crystal  symmetry  case  method  remark  result
CeNi2B2C  I4/mmm  -  r²SCAN  metallic, and in good metals electrons carry most of the heat  B/G ratio 2.64; longitudinal acoustic velocity 6.13 km/s; transverse acoustic velocity 3.07 km/s; average acoustic velocity 3.45 km/s; Debye temperature θ$_D$ 460 K; minimum lattice thermal conductivity 1.4 W/m-K
orthorhombic strontium cerium oxide  -  -  HSE06, with a core hole  -  HSE06 site-to-site O 1s BE range (max − min) 0.05 eV
Co$_6$Hf$_5$Zr  Immm  -  r²SCAN  -  Hf 5d PDOS at E$_F$ (states/eV/Hf atom) 0.48; Zr 4d PDOS at E$_F$ (states/eV/Zr atom) 0.60; Co 3d PDOS at E$_F$ (states/eV/Co atom) 0.15
Mn$_2$O$_8$P$_2$Sr  P$\bar{1}$  -  r2SCAN+U and HSE06  -  ε$_s$ 9.1
Ag2CdSnBr6  R3  -  r2SCAN+rVV10  -  energy spacing of the two uppermost valence bands 0.33 eV
Ba$_2$Mg$_6$PdZn  Fm$\bar{3}$m  -  r²SCAN  -  NN Mg–Pd separation 2.55 Å; NN Mg–Zn separation 2.66 Å; NN Ba–Mg separation 3.68 Å
AlCo$_4$La  Cmmm  -  r²SCAN  -  La 5d PDOS per atom integrated over occupied states 2.6; centre of gravity of the occupied La 5d states with respect to the Fermi energy -2.62 eV; La 4f PDOS per atom integrated over occupied states 0.2; centre of gravity of the occupied La 4f states with respect to the Fermi energy -1.85 eV; Co 3d PDOS per atom integrated over occupied states 7.7; centre of gravity of the occupied Co 3d states with respect to the Fermi energy -2.66 eV
As$_3$SbTe$_6$  P2$_1$/m  -  r2SCAN+rVV10  -  magnetization M 0.00 μB/atom
In2TiO5  Pnma  interstitial In  HSE  -  (3+/+) transition level above the valence band 3.50 eV; (3+/+) transition level below the conduction band 0.19 eV
MgS$_3$Zn$_2$  Cmc2$_1$  electrons in the conduction band  HSE06 + spin-orbit coupling  -  S at carrier concentration 1e+18 cm⁻³ and T = 600 K -394 μV/K; S at carrier concentration 1e+19 cm⁻³ and T = 600 K -205 μV/K; S at carrier concentration 1e+20 cm⁻³ and T = 600 K -66 μV/K
Ba$_2$GaIn$_4$Zn$_3$  C222  tin-for-indium substitution (SnIn) (site 2 of 3), 1 in 12  GGA-PBEsol  -  electronic DOS in a window of about ±0.4 eV centered on the Fermi energy 0.372 states/eV per atom
CdMg$_2$Te$_4$Zn  C2  -  LDA  doubtful: it includes the strain energy of another functional's geometry  heat of formation -0.58 eV/atom